DFT results

1. orthorhombic EuCN2 (Pnnm): r2SCAN+rVV10 volume of the unit cell (Z = 2) 123.6 Å³, volume per atom 15.45 Å³
2. orthorhombic Sc2Se3 (Immm): r2SCAN+rVV10 unit cell volume 240.6 Å³, number of atoms in the cell 10
3. tetragonal LaPtAl3 (I4mm): PET-OMAD-S (machine-learned potential) cell volume V (10 atoms) 198.7 Å³, volume per atom 19.87 Å³
4. tetragonal Mg2SSe (I-42d): PET-OMat-S (machine-learned potential) unit cell volume 399.3 Å³, number of formula units Z 4
5. antiperovskite Lu3AlC (Pm-3m): PET-OMat-S (machine-learned potential) volume of the conventional unit cell 106.6 Å³, number of formula units Z 1
6. hexagonal Ti4As5 (P-6m2): r2SCAN unit cell volume 165.1 Å³, number of formula units Z 1, volume per atom 18.34 Å³
7. vacancy-ordered double perovskite K2PtI6 (Fm-3m): r2SCAN unit cell volume (36 atoms) 1432 Å³
8. trigonal GeSSe (P3m1): PBE+D3(BJ) unit cell volume 62.29 Å³, number of formula units Z 1
9. Li2Ca6Sc4O11 (R3m): r2SCAN unit cell volume (hexagonal axes) 898.4 Å³, number of formula units Z 3
10. Pt2Al3 (P-3m1): EAM (force field) unit cell volume (5 atoms) 82.02 Å³, volume per atom 16.40 Å³
11. monoclinic BiCuTe (C2/m): r2SCAN+rVV10 cell volume V 347.2 Å³, number of formula units Z 4
12. rock-salt BaTe (Fm-3m): PBEsol cell volume V (8 atoms) 334.7 Å³
13. trigonal Hg2SeTe (P3m1): PBEsol unit-cell volume (4 atoms) 126.7 Å³
14. In7NP3As3 (Imm2): SevenNet-l3i5+D3(BJ) (machine-learned potential) unit cell volume 697.7 Å³, number of formula units Z 2, volume per atom 24.92 Å³
15. monoclinic Na2AgCl3 (C2/m): LDA unit cell volume (12 atoms) 241.5 Å³, volume per atom 20.13 Å³
16. tetragonal PdAuSb (I4mm): r2SCAN unit cell volume 112.6 Å³, number of formula units Z 2
17. tetragonal BaAgSi6 (P4/mmm): r2SCAN conventional cell volume 157.7 Å³, number of atoms in the cell 8, volume per atom 19.71 Å³
18. rhombohedral RbPrS2 (R-3m): PBEsol cell volume V (hexagonal axes, 12 atoms) 338.0 Å³
19. monoclinic W4BC (P2/c): r2SCAN volume of the conventional unit cell 153.1 Å³, number of atoms in the cell 12
20. monoclinic CaMg3O12 (C2): MACE-MPA-0+D3(BJ) (machine-learned potential) unit cell volume (Z = 2) 331.4 Å³
21. Ir2Pt (Immm): PET-OMAD-S (machine-learned potential) cell volume V (Z = 2) 85.96 Å³
22. monoclinic Cu2TiS3 (Cc): PBEsol unit cell volume (Z = 4) 433.6 Å³
23. Co4PtGa5 (P4/mmm): r2SCAN volume of the unit cell (Z = 1) 123.0 Å³
24. hexagonal NaLaY6Zr2N10 (P-6m2): r2SCAN cell volume V 288.8 Å³, number of atoms in the cell 20, volume per atom 14.44 Å³
25. monoclinic Mn2HF3 (P2/m): r2SCAN+U unit cell volume 296.2 Å³, number of formula units Z 4
26. monoclinic Ti3Co4Zn (C2/m): r2SCAN volume of the unit cell 202.9 Å³, number of formula units Z 2
27. orthorhombic Mo2IrCuAl2 (F222): PET-OMAD-S (machine-learned potential) unit cell volume (24 atoms) 352.1 Å³
28. rhombohedral ZrSe2 (R-3m): rVV10 volume of the conventional unit cell (hexagonal axes) 240.8 Å³, number of atoms in the cell 9, volume per atom 26.75 Å³
29. monoclinic SrMo2O7 (C2/c): r2SCAN conventional cell volume (40 atoms) 702.0 Å³, volume per atom 17.55 Å³
30. monoclinic CdPTe3 (C2/m): PET-OMAD-S+D3(BJ) (machine-learned potential) conventional cell volume (Z = 4) 548.9 Å³, volume per atom 27.45 Å³
31. orthorhombic BN (Fmm2): LDA unit cell volume 68.67 Å³, number of formula units Z 4, volume per atom 8.584 Å³
32. trigonal LaMnRuO6 (P312): r2SCAN unit cell volume (Z = 1) 115.3 Å³